{"formula": "MnK4O4", "sg": "P-1", "xc": "r2SCAN+U", "depth of the other spin channel's band edge below the valence band maximum [eV]": 1.59, "E_CBM(opposite spin) − E_CBM [eV]": 0.96}